compound & space group & method & unit cell volume (hexagonal axes, Z = 3) [Å³] \\
\hline
GeSbPSe & R3m & r2SCAN+rVV10 & 286.9 \\